Simulation summary

Compound	Space group	Functional	Work of adhesion W_ad on Al(001) (r2SCAN) [J/m^2]	W_ad/W_coh with Al(001) (r2SCAN)
TbCr2Si2C	P4/mmm	DFT-r2SCAN	1.90	0.884